CuSr [#62] / r2SCAN meta-GGA / bare Drude plasma energy 3.74 eV / smallest principal Drude plasma energy ħω_p 3.15 eV / energy of the lowest plasmon mode 6.09 eV / Q$_{LSP}$ (−ε′/ε″) at 633 nm 0.98 / total solar absorptance of an opaque surface 36 % / luminous transmittance T$_{lum}$ for a 10 nm thin film 47 %
Ag$_2$F$_9$K$_3$Mg [#123] / r2SCAN meta-GGA / bare Drude plasma energy 2.34 eV / smallest principal Drude plasma energy ħω_p 0.08 eV / energy of the lowest plasmon mode 2.40 eV / width Δ(ħω) of the transparency band above the plasmon 8.25 eV / Q$_{LSP}$ (−ε′/ε″) at 633 nm 1.7 / total solar absorptance of an opaque surface 51 %
B$_4$TiW [#71] / r2SCAN meta-GGA / bare Drude plasma energy 6.96 eV / smallest principal Drude plasma energy ħω_p 6.34 eV / Q$_{LSP}$ (−ε′/ε″) at 633 nm 0.72 / total solar absorptance of an opaque surface 28 % / luminous transmittance T$_{lum}$ for a 10 nm thin film 23 % / energy width ΔE of the hyperbolic window 0.00 eV
Ge$_2$SrZn$_2$ [#129] / r2SCAN meta-GGA / bare Drude plasma energy 5.14 eV / smallest principal Drude plasma energy ħω_p 1.63 eV / energy of the lowest plasmon mode 13.48 eV / total solar absorptance of an opaque surface 44 % / luminous transmittance T$_{lum}$ for a 10 nm thin film 21 % / energy width ΔE of the hyperbolic window 0.51 eV
SmCo2Ge2 [I4/mmm] / r2SCAN meta-GGA / bare Drude plasma energy 3.48 eV / energy of the lowest plasmon mode 17.34 eV / total solar absorptance of an opaque surface 49 % / luminous transmittance T$_{lum}$ for a 10 nm thin film 33 % / interband ε$_2$ averaged over 800–2500 nm 24
RhRu$_2$Zr$_4$ [#166] / r2SCAN meta-GGA / bare Drude plasma energy 4.42 eV / energy of the lowest plasmon mode 12.15 eV / total solar absorptance of an opaque surface 44 % / luminous transmittance T$_{lum}$ for a 10 nm thin film 26 % / energy width ΔE of the hyperbolic window 0.00 eV / interband ε$_2$ averaged over 800–2500 nm 22
WCuAl2 [Cmmm] / r2SCAN meta-GGA / bare Drude plasma energy 5.87 eV / smallest principal Drude plasma energy ħω_p 5.57 eV / energy of the lowest plasmon mode 18.57 eV / total solar absorptance of an opaque surface 43 % / luminous transmittance T$_{lum}$ for a 10 nm thin film 26 % / energy width ΔE of the hyperbolic window 0.00 eV
La$_2$NiPdSi$_4$ [#38] / r2SCAN meta-GGA / bare Drude plasma energy 4.23 eV / smallest principal Drude plasma energy ħω_p 3.16 eV / energy of the lowest plasmon mode 15.17 eV / total solar absorptance of an opaque surface 46 % / luminous transmittance T$_{lum}$ for a 10 nm thin film 30 % / energy width ΔE of the hyperbolic window 0.00 eV
Sr2AgGa3Sn4 [P-4m2] / r2SCAN meta-GGA / bare Drude plasma energy 4.95 eV / smallest principal Drude plasma energy ħω_p 1.65 eV / energy of the lowest plasmon mode 12.13 eV / total solar absorptance of an opaque surface 38 % / luminous transmittance T$_{lum}$ for a 10 nm thin film 17 % / energy width ΔE of the hyperbolic window 0.33 eV
Bi$_2$Pd$_8$Sn [#71] / r2SCAN meta-GGA / bare Drude plasma energy 4.89 eV / smallest principal Drude plasma energy ħω_p 3.81 eV / Q$_{LSP}$ (−ε′/ε″) at 633 nm 0.40 / total solar absorptance of an opaque surface 36 % / luminous transmittance T$_{lum}$ for a 10 nm thin film 27 % / energy width ΔE of the hyperbolic window 0.00 eV
Fe$_5$Ge [#164] / r2SCAN meta-GGA / bare Drude plasma energy 5.20 eV / smallest principal Drude plasma energy ħω_p 4.47 eV / energy of the lowest plasmon mode 17.13 eV / Q$_{LSP}$ (−ε′/ε″) at 633 nm 0.33 / total solar absorptance of an opaque surface 39 % / luminous transmittance T$_{lum}$ for a 10 nm thin film 29 %
OP$_3$S$_4$Sc$_8$ [#166] / r2SCAN meta-GGA / bare Drude plasma energy 3.79 eV / smallest principal Drude plasma energy ħω_p 3.31 eV / energy of the lowest plasmon mode 1.90 eV / width Δ(ħω) of the transparency band above the plasmon 0.00 eV / total solar absorptance of an opaque surface 50 % / luminous transmittance T$_{lum}$ for a 10 nm thin film 68 %
La2Zn2In3 [Cmcm] / r2SCAN meta-GGA / bare Drude plasma energy 2.45 eV / smallest principal Drude plasma energy ħω_p 1.77 eV / energy of the lowest plasmon mode 11.87 eV / Q$_{LSP}$ (−ε′/ε″) at 633 nm 0.02 / total solar absorptance of an opaque surface 42 % / luminous transmittance T$_{lum}$ for a 10 nm thin film 19 %
Ir$_2$Rh [#71] / r2SCAN meta-GGA / bare Drude plasma energy 8.75 eV / smallest principal Drude plasma energy ħω_p 8.38 eV / Q$_{LSP}$ (−ε′/ε″) at 633 nm 0.70 / total solar absorptance of an opaque surface 19 % / luminous transmittance T$_{lum}$ for a 10 nm thin film 8 % / energy width ΔE of the hyperbolic window 0.00 eV
CuGe$_4$Y$_2$ [#38] / r2SCAN meta-GGA / bare Drude plasma energy 4.02 eV / smallest principal Drude plasma energy ħω_p 2.36 eV / energy of the lowest plasmon mode 15.31 eV / Q$_{LSP}$ (−ε′/ε″) at 633 nm 0.05 / total solar absorptance of an opaque surface 43 % / luminous transmittance T$_{lum}$ for a 10 nm thin film 22 %
GeIrSn$_2$Sr [#107] / r2SCAN meta-GGA / bare Drude plasma energy 3.83 eV / smallest principal Drude plasma energy ħω_p 3.45 eV / energy of the lowest plasmon mode 13.98 eV / Q$_{LSP}$ (−ε′/ε″) at 633 nm 0.10 / total solar absorptance of an opaque surface 43 % / luminous transmittance T$_{lum}$ for a 10 nm thin film 27 %